Experimental results

Si (diamond, Fd-3m, 8 atoms per cell, 298 K) by measurement -> volume of the conventional unit cell 160 Å³